First-principles data

Within r2SCAN meta-GGA, Sc2AlF9 in P-3m1 is found to have a Frohlich constant for electrons of 11.2, a dimensionless Fröhlich hole–phonon coupling constant of 10.0 and a mean energy of the longitudinal polar phonons of 69 meV.
CaGa2O4 (calcium gallate) in Pna21 was studied in r2SCAN meta-GGA, where its Frohlich constant for electrons equals 2.24, its polaronic binding energy of a conduction electron equals 122 meV, its polaron mass for electrons equals 0.58 m_e and its mean energy of the longitudinal polar phonons equals 53 meV.
AgCuInGaTe4 in I-4 was studied in r2SCAN+rVV10 and r2SCAN, where its Frohlich constant for electrons equals 0.098, its polaronic binding energy of a conduction electron equals 2.1 meV, its polaron mass for electrons equals 0.066 m_e, its dimensionless Fröhlich hole–phonon coupling constant equals 0.201, its E_bind of the hole polaron equals 4.4 meV and its mean energy of the longitudinal polar phonons equals 22 meV.
In(IO3)2(OH)·H2O in P-1 was studied in r2SCAN+rVV10 and r2SCAN, where its Frohlich constant for electrons equals 3.75, its polaronic binding energy of a conduction electron equals 178 meV, its polaron mass for electrons equals 3.2 m_e and its mean energy of the longitudinal polar phonons equals 45 meV.
Within r2SCAN+rVV10 and r2SCAN, CaSn3S4 in Pm is found to have a Frohlich constant for electrons of 0.554, a polaronic binding energy of a conduction electron of 16 meV, a polaron mass for electrons of 0.25 m_e, a dimensionless Fröhlich hole–phonon coupling constant of 0.555, an E_bind of the hole polaron of 15 meV and a hole polaron effective mass of 0.23 m_e.
CdCl2-type cadmium bromide was studied in r2SCAN+rVV10 and r2SCAN, where its Frohlich constant for electrons equals 1.65, its polaronic binding energy of a conduction electron equals 35 meV, its polaron mass for electrons equals 0.38 m_e and its mean energy of the longitudinal polar phonons equals 20 meV.
antifluorite sodium selenide in Fm-3m was studied in r2SCAN+rVV10 and r2SCAN, where its Frohlich constant for electrons equals 1.41, its polaronic binding energy of a conduction electron equals 40 meV, its polaron mass for electrons equals 0.33 m_e, its dimensionless Fröhlich hole–phonon coupling constant equals 4.54, its E_bind of the hole polaron equals 136 meV and its mean energy of the longitudinal polar phonons equals 28 meV.
Tm3Au3Sb4 in I-43d was studied in r2SCAN meta-GGA, where its Frohlich constant for electrons equals 0.209, its polaronic binding energy of a conduction electron equals 2.6 meV, its polaron mass for electrons equals 0.28 m_e, its dimensionless Fröhlich hole–phonon coupling constant equals 0.346, its E_bind of the hole polaron equals 4.3 meV and its hole polaron effective mass equals 0.76 m_e.
CaAl2S4 (calcium thioaluminate) in Cccm was studied in r2SCAN meta-GGA, where its Frohlich constant for electrons equals 2.23, its polaronic binding energy of a conduction electron equals 86 meV, its polaron mass for electrons equals 1.4 m_e and its mean energy of the longitudinal polar phonons equals 37 meV.
Within r2SCAN meta-GGA, Ge3(PO4)F3 in P1 is found to have a Frohlich constant for electrons of 5.37, a polaronic binding energy of a conduction electron of 281 meV, a dimensionless Fröhlich hole–phonon coupling constant of 6.20 and a mean energy of the longitudinal polar phonons of 48 meV.
Within r2SCAN meta-GGA, RbC3O3 (rubidium rhodizonate) in C2/m is found to have a Frohlich constant for electrons of 6.10 and a mean energy of the longitudinal polar phonons of 24 meV.
Ti3O3N2 in Cm was studied in r2SCAN meta-GGA, where its Frohlich constant for electrons equals 2.04, its polaronic binding energy of a conduction electron equals 184 meV, its dimensionless Fröhlich hole–phonon coupling constant equals 1.60 and its E_bind of the hole polaron equals 146 meV.
Within r2SCAN+rVV10 and r2SCAN, RbTmS2 in R-3m is found to have a Frohlich constant for electrons of 1.90, a polaronic binding energy of a conduction electron of 68 meV, a polaron mass for electrons of 0.77 m_e, a dimensionless Fröhlich hole–phonon coupling constant of 2.28, an E_bind of the hole polaron of 81 meV and a hole polaron effective mass of 1.3 m_e.
Within r2SCAN meta-GGA, Li3GaSiO5 in Pna21 is found to have a Frohlich constant for electrons of 1.96, a polaronic binding energy of a conduction electron of 173 meV, a polaron mass for electrons of 0.85 m_e and a mean energy of the longitudinal polar phonons of 86 meV.
Within r2SCAN meta-GGA, BaLa2ZnS5 in I4/mcm is found to have a Frohlich constant for electrons of 1.77, a polaronic binding energy of a conduction electron of 57 meV, a polaron mass for electrons of 0.77 m_e and a mean energy of the longitudinal polar phonons of 32 meV.
Within r2SCAN meta-GGA, LaYCu2O4 in P-3m1 is found to have a Frohlich constant for electrons of 2.25, a polaronic binding energy of a conduction electron of 112 meV, a polaron mass for electrons of 1.5 m_e and a mean energy of the longitudinal polar phonons of 48 meV.